DFT results

r2SCAN+rVV10 run on hexagonal intermetallic BaPdBi (P63/mmc) finished: average QTAIM atomic volume of Ba = 28.7 Å³, average QTAIM atomic volume of Pd = 28.1 Å³, average QTAIM atomic volume of Bi = 36.8 Å³
DFT (r2SCAN) run on tetragonal intermetallic VNi2Pd (I4/mmm) finished: average QTAIM atomic volume of V = 9.4 Å³, average QTAIM atomic volume of Ni = 11.8 Å³, average QTAIM atomic volume of Pd = 15.4 Å³
r2SCAN+rVV10 run on rhombohedral Rb4PoS (R-3m) finished: average QTAIM atomic volume of Rb = 32.4 Å³, average QTAIM atomic volume of Po = 72.3 Å³, average QTAIM atomic volume of S = 49.4 Å³
DFT (r2SCAN) run on Zr2Cr4Co3C3 (C2/c) finished: average QTAIM atomic volume of Zr = 12.6 Å³, average QTAIM atomic volume of Cr = 9.7 Å³, average QTAIM atomic volume of Co = 15.1 Å³, average QTAIM atomic volume of C = 10.2 Å³
DFT (r2SCAN) run on BaPd5Ag7 (Imm2) finished: average QTAIM atomic volume of Ba = 23.9 Å³, average QTAIM atomic volume of Pd = 17.9 Å³, average QTAIM atomic volume of Ag = 18.1 Å³
r2SCAN+rVV10 run on monoclinic C8H4Cu3IN8 (C2/m) finished: average QTAIM atomic volume of Cu = 15.3 Å³, average QTAIM atomic volume of C = 9.6 Å³, average QTAIM atomic volume of N = 11.7 Å³, average QTAIM atomic volume of H = 5.4 Å³, average QTAIM atomic volume of I = 35.0 Å³
DFT (r2SCAN) run on orthorhombic intermetallic La2Pd2Au (Cmmm) finished: average QTAIM atomic volume of La = 22.0 Å³, average QTAIM atomic volume of Pd = 22.6 Å³, average QTAIM atomic volume of Au = 30.4 Å³
DFT (r2SCAN) run on Fe5Pt (Cmmm) finished: average QTAIM atomic volume of Fe = 11.4 Å³, average QTAIM atomic volume of Pt = 18.4 Å³